With DFT (r2SCAN), we obtain for a (001)-oriented surface of tetragonal Sn2Nb15Mg3 (P-4m2, No. 115) a vacuum work function of 3.93 eV.

With r2SCAN+rVV10, we obtain for orthorhombic MoTi (Pmmm, No. 47) (periodic 1/1 multilayer) a calculated E_gap of 0.00 eV.

With DFT (r2SCAN), we obtain for rhombohedral IrTi3Zr2 (R-3m, No. 166) a density of states at the Fermi level with spin-orbit coupling of 1.05 per eV per atom and a cohesion energy calculated with SO coupling of 5.73 eV/atom.

With r2SCAN+SOC, we obtain for electrons in NaTaN2 (R-3m) a S at carrier concentration 1e+18 cm⁻³ and T = 900 K of -724 μV/K, a S at carrier concentration 1e+19 cm⁻³ and T = 900 K of -526 μV/K, a S at carrier concentration 1e+20 cm⁻³ and T = 900 K of -331 μV/K and a S at carrier concentration 1e+21 cm⁻³ and T = 900 K of -156 μV/K.